Calculated properties

Al2Au5Y (space group I4/mmm, tetragonal) by SG4 → volume of the unit cell 280.6 Å³, number of atoms in the cell 16
OsMn4Ta (space group F-43m, cubic) by HSE06 hybrid DFT → volume of the unit cell 288.9 Å³, number of atoms in the cell 24
Sc6IrTe2 (space group P-62m) by r2SCAN meta-GGA → volume of the unit cell (Z = 1) 199.2 Å³
PbK2I4 (space group C2/m, monoclinic) by GGA-PBEsol → volume of the unit cell (14 atoms) 593.1 Å³
NiSr3O5 (space group I4/mmm, tetragonal) by r2SCAN+U → volume of the unit cell (Z = 4) 609.5 Å³, volume per atom 16.93 Å³
α-Cu4Ti by r2SCAN meta-GGA → volume of the unit cell 123.1 Å³, number of atoms in the cell 10, volume per atom 12.31 Å³
ordered Mg0.75Cd0.25Te (space group Pm-3m, cubic) by r2SCAN meta-GGA → volume of the unit cell (8 atoms) 214.8 Å³
Hf3PdNi2 (space group P4/mmm) by GGA-PBEsol → volume of the unit cell (6 atoms) 97.39 Å³
MnNiNd2O6 (space group P21/c, monoclinic) by r2SCAN+U → volume of the unit cell 228.8 Å³, number of formula units Z 2
V3Ti4LiN8 (space group R-3m, rhombohedral) by r2SCAN meta-GGA → volume of the unit cell (hexagonal axes, 48 atoms) 438.2 Å³
rutile-type NiF2 by r2SCAN meta-GGA → volume of the unit cell (Z = 2) 66.06 Å³
TiCr3C2N2 (space group C2/m) by GGA-PBEsol (remark: doubtful: it relaxed to a cell whose proportions differ from the given one's by over 8%) → volume of the unit cell (16 atoms) 135.0 Å³
Al5In2As5P2 (space group R3m, rhombohedral) by r2SCAN meta-GGA → volume of the unit cell (hexagonal axes) 993.8 Å³, number of formula units Z 3
BiSbSe3 (space group R3m, rhombohedral) by rVV10 → volume of the unit cell (hexagonal axes) 438.0 Å³, number of formula units Z 3, volume per atom 29.20 Å³
MnLa3ON4 (space group I4/mcm, tetragonal) by r2SCAN meta-GGA → volume of the unit cell 524.2 Å³, number of formula units Z 4
Ti25Mo5N29 (space group P4/m) by r2SCAN meta-GGA → volume of the unit cell 569.9 Å³, number of atoms in the cell 59
SnGdO (space group C2/m, monoclinic) by HSE06 hybrid DFT → volume of the unit cell 254.4 Å³, number of formula units Z 4, volume per atom 21.20 Å³
GaBiY2S6 (space group P21/m, monoclinic) by r2SCAN+rVV10 → volume of the unit cell (Z = 2) 504.4 Å³, volume per atom 25.22 Å³
Bi2Fe (space group I4/mcm, tetragonal) by DFT-LDA → volume of the unit cell 258.2 Å³, number of atoms in the cell 12, volume per atom 21.52 Å³
PuCeBr6 (space group C2/m, monoclinic) by r2SCAN+rVV10 → volume of the unit cell (Z = 2) 577.3 Å³
InSbSe2Te (space group R3m, rhombohedral) by PET-OMAD-S+D3(BJ) (machine-learned potential) → volume of the unit cell (hexagonal axes) 383.2 Å³, number of atoms in the cell 15
V3Hf3C5N (space group P4/mmm, tetragonal) by r2SCAN meta-GGA → volume of the unit cell (12 atoms) 130.3 Å³, volume per atom 10.86 Å³
Ta4Mo3 (space group I4/mmm) by MS-PBEl → volume of the unit cell (Z = 2) 233.1 Å³
Pt6IrMn (space group I4/mmm, tetragonal) by PET-OMat-S (machine-learned potential) → volume of the unit cell (16 atoms) 245.3 Å³